DFT results

Crystal; Symmetry; System; Theory; Remark; Result
orthorhombic Mg₃SeS₂; Immm, No. 71; -; r2SCAN; -; "vibrational frequency with the highest IR intensity 230 cm-1; IR intensity of the most intense mode 970 km/mol; total IR intensity 3218 km/mol; largest ωLO among the polar modes 384 cm-1"
half-Heusler SnPdHf (111) surface; -; outermost layer Hf, subsurface Pd, from the bulk band edges; HSE06; -; surface electron affinity χ 3.2 eV
hexagonal molybdenum diselenide (0001)/orthorhombic barium magnesium fluoride (010) heterointerface; -; -; r²SCAN+rVV10 with HSE06 band edges; -; "VBO (film relative to the substrate) 4.90 eV; CBO (film relative to the substrate) -3.17 eV"
C2H12Cl4N6Zn; P-1; -; r²SCAN+rVV10; -; "avg. Bader charge (Zn) 1.15 e; avg. Bader charge (C) 1.85 e; avg. Bader charge (N) -1.31 e; avg. Bader charge (H) 0.48 e; avg. Bader charge (Cl) -0.70 e"
triclinic MnGe₂O₅; P1̄, No. 2; -; r2SCAN; "not the ground state; doubtful"; calculated band gap 1.2 eV
rhombohedral PtPd₂Sr; R3̄m, No. 166; -; r2SCAN; -; "principal EFG component Vzz at the Pd site -7.14 ×10²¹ V/m²; Pd quadrupolar coupling magnitude 114 MHz; highest nuclear quadrupole resonance frequency of palladium 34.0 MHz"
Y2Fe3Ga9; Cmcm; -; r2SCAN; -; electronic density of states at the Fermi level N(EF) 0.38 per eV per atom
tetragonal ordered Ga₀.₇₅Al₀.₂₅; I4/mmm, No. 139; -; r2SCAN; -; "4s-projected local density of states at the Fermi level per eV per gallium atom 0.11; 4p-projected local density of states at the Fermi level per eV per gallium atom 0.23; 3p-projected local density of states at the Fermi level per eV per aluminum atom 0.21"
hexagonal Ta₄Sr₂Ca₃Ba₃O₁₈; P6̄, No. 174; -; r2SCAN; doubtful: the cell and its end members may not have kept one structure; energy relative to the composition-weighted average of Ba₃SrTa₂O₉ and Ca₃SrTa₂O₉ in their P63/m forms 33.63 meV/atom
orthorhombic TiLi₂K₂Se₄; C222, No. 21; +2.25% shear deformation between [100] and [001]; r2SCAN; -; low-frequency dielectric constant 11
tetragonal CdNaAs; P4/nmm, No. 129; -; HSE06; -; calculated band gap 0.4 eV
Ge4SeS3; P-1; -; HSE06; -; "calculated direct band gap 1.69 eV; calculated band-gap energy (incl. SOC) 1.64 eV"
Fm-3m Pt(100) on Pnma PtGe(101); -; -; r²SCAN+rVV10; -; "W_sep 3.74 J/m2; minimum distance across the interface d_min 2.39 Å; contact potential difference 0.759 eV"
rhombohedral NiCo₃Hf₂; R3̄m, No. 166; -; r2SCAN; -; "Re(ε) at 633 nm -3.0; dielectric loss factor ε″ at 633 nm wavelength 31"
cubic Mo₃TiN₄; Pm3̄m, No. 221; -; r2SCAN; -; "minimum Mo–N interatomic distance 2.16 Å; minimum Ti–N interatomic distance 2.16 Å"
trigonal Ag₂Pt; P3̄m1, No. 164; -; r2SCAN; -; "shortest Ag–Ag distance 2.82 Å; shortest Pt–Pt distance 2.82 Å"